DFT results

Compound & Space group & System & Method & Result \\
\hline
rhombohedral Al$_{3}$Ca$_{2}$Li & R-3m, rhombohedral & - & r2SCAN with the coupling to phonons & γ (r2SCAN, with SOC correction if any) 11.52 mJ/(mol K²) \\
B1 indium monoarsenide & - & - & r2SCAN with the coupling to phonons & γ (r2SCAN, with SOC correction if any) 5.62 mJ/(mol K²) \\
trigonal Mo$_{4}$N$_{2}$H & P-3m1, trigonal & spin-orbit: if heavy & r2SCAN with the coupling to phonons & γ (r2SCAN, with SOC correction if any) 7.60 mJ/(mol K²) \\
orthorhombic Nb$_{2}$ZrC$_{3}$ & Immm, orthorhombic & - & r2SCAN with the coupling to phonons & γ (r2SCAN, with SOC correction if any) 7.46 mJ/(mol K²) \\
tetragonal NbTaN & P4/nmm, tetragonal & - & Eliashberg theory (on r2SCAN's linear response, with PBEsol's spin-orbit correction) & γ (r2SCAN, with SOC correction if any) 5.33 mJ/(mol K²); superconducting transition temperature from anisotropic Eliashberg theory in r2SCAN, including any correction for spin-orbit coupling 3.7 K; dimensionless e-ph coupling constant 0.574; superconducting critical temperature T$_{c}$ (isotropic Migdal–Eliashberg, r2SCAN, with any spin–orbit coupling correction) 2.7 K; superconducting gap variation across the Fermi surface (r2SCAN, SOC-corrected where applicable) 101 %; clean-limit London penetration depth (r2SCAN, with any spin-orbit correction) 46 nm \\